According to PBE+D3, W18O49 in P2/m has a net magnetisation of 0.00 μB per formula unit.